| Formula | Space group | Method | Net magnetic moment [μB/atom] |
|---|---|---|---|
| Sc6PtSb2 | P-62m | r²SCAN | 0.47 |